First-principles data

* magnesium molybdate (P2$_{1}$/m, No. 11), temperature: 300: r2SCAN+U phonon thermal conductivity κ$_{ph}$ in the direction where it is highest, from the Boltzmann equation with r2SCAN+U at 300 K 2.84 W m⁻¹ K⁻¹, average κ$_{L}$ at 300 K without isotope scattering (r2SCAN+U, phonon BTE) 2.27 W m⁻¹ K⁻¹, 4-phonon to total scattering rate ratio τ$_{4ph}$⁻¹/τ$_{tot}$⁻¹ for heat-carrying modes (phonon BTE, r2SCAN+U, 300 K) 14.3 %, phonon mean free path at 50% cumulative lattice thermal conductivity at 300 K (BTE, r2SCAN+U) 19.6 nm, lattice thermal conductivity along the a axis at 300 K from the Boltzmann transport equation with r2SCAN+U 2.84 W m⁻¹ K⁻¹, r2SCAN+U phonon thermal conductivity in the b direction at 300 K from the Boltzmann transport equation 2.08 W m⁻¹ K⁻¹